Computed values

r2SCAN gives Ni3AuN (Cmmm, no. 65) a Fermi-level density of states g(E_F) in the presence of SOC of 0.68 per eV per atom.
r²SCAN with hybrid band edges predicts that amorphous Ta0.7Ti0.3O2.35 on 4H-SiC (remark: a learned potential made the glass) has a valence-edge offset (barrier for holes) of 2.122 eV.
r2SCAN gives Nb5Mo4Al (P4/mmm, no. 123) an elastic shear modulus of 76.1 GPa, an elastic modulus of 203 GPa, a Poisson's ratio of 0.33, a crystal density of 8.68 g/cm3, an inverse volume compressibility of 204 GPa and an elastic anisotropy index Aᵁ of 0.32.
PET-MAD-S 1.6 (machine-learned potential) predicts that a neutral Hf-on-Ti antisite defect (HfTi) (next to 8 Ge and 4 Ti) in HfTi3Ge4 (Pmmm, no. 47) (32-atom cell, from the pure elements) has an energy of formation of 0.15 eV.